DFT results

C2/c Cu6Sn5(001)/Pm-3m HoTl(110) by r2SCAN+rVV10 -> ideal work of separation (W_sep) 2.14 J/m2, minimum distance across the interface d_min 2.61 Å, work function difference (Cu6Sn5 minus HoTl) 0.64 eV
Sc4BiSb2Te (space group P2/m) by r2SCAN+rVV10 -> B0 70 GPa
largely disordered PtY on amorphous HfO2 by r2SCAN with HSE06 band edges (remark: a learned potential made the glass; doubtful) -> p-type Schottky barrier height 4.427 eV
C16H12Br2CuN4 (space group P-1) by r2SCAN+rVV10 -> main component Vzz of the EFG tensor at Cu 14.8 ×10²¹ V/m², Cu-site field-gradient asymmetry parameter 1, Cu quadrupolar coupling constant CQ (absolute value) 78.9 MHz, highest Cu NQR frequency 45.6 MHz
Ag1 Ga1 Y2 (space group Fm-3m) by r²SCAN -> Re εr at 633 nm wavelength -1.8, imaginary part of the relative permittivity at 633 nm 17
Pm-3m MgAg(111) on Fm-3m Cu(111), fit 2 by r2SCAN+rVV10 -> ideal work of separation (W_sep) 2.35 J/m2, minimum distance across the interface d_min 2.50 Å, work function difference (MgAg minus Cu) -1.03 eV
Cs2 Si1 Te4 Zn1 (space group Fddd) by r2SCAN+rVV10 -> E_form -0.76 eV/atom
Rb2SrV4O12 (space group P4/nbm) by r²SCAN -> phonon cutoff frequency 1035 cm-1, zone-center wavenumber νLO of the highest longitudinal mode 1026 cm-1, mean phonon frequency 362 cm-1, Debye temp. (from avg. phonon frequency) 695 K, largest phonon band gap 111 cm-1, zero-point vibrational energy 67.4 meV atom⁻¹
Ag1 Au1 Se1 (space group C2/m) by r²SCAN -> mean atoms-in-molecules (AIM) basin volume for Ag 19.0 Å^3, mean atoms-in-molecules (AIM) basin volume for Au 23.6 Å^3, mean atoms-in-molecules (AIM) basin volume for Se 26.6 Å^3
Na4GeO4 (space group P-1), Sb on Ge's site by r2SCAN with HSE06 band edges -> full width at half maximum of the emission band at room temperature for hole capture at charge 0 0.83 eV
Sb3 Sc1 Te6 (space group R-3m) by r2SCAN+rVV10 -> shear modulus G 19.0 GPa, Young's modulus E 47.0 GPa, Poisson's ratio ν 0.24, mass density 6.03 g/cm^3, bulk modulus 27.8 GPa, universal anisotropy index A^U 1.4
Ba1 Ni1 (space group P6_3/mmc) by r2SCAN+rVV10 -> Re εr at 633 nm wavelength 3.4, imaginary part of the relative permittivity at 633 nm 13
cubic gallium arsenide, defect pair of substitutional N on the As site and an As-on-Ga antisite defect by HSE06 -> net spin magnetic moment ms at defect charge 0 0 μB
Ge(100) with a VGe2 overlayer by r2SCAN with HSE06 band edges -> n-type Schottky barrier height 0.600 eV, p-type Schottky barrier height 0.0522 eV
In1 Nb1 Ru2 (space group Fm-3m), temperature: 300, mass of: Nb, mass: 50.9 by Boltzmann equation in r2SCAN+rVV10, with Nb's mass set to 50.9 (remark: without scattering by electrons) -> r2SCAN lattice thermal conductivity κ_lat in the b direction at room temperature from the Boltzmann transport equation with one element's mass altered 18.86 W/m-K, κL along c at room temperature (r2SCAN BTE, mass of one atomic species changed) 18.86 W/m-K
Cs1 I4 K2 Tl1 (space group P2/m) by SevenNet-l3i5 (machine-learned potential) -> lowest zone-centre optic mode frequency (negative when imaginary) 12.72 cm-1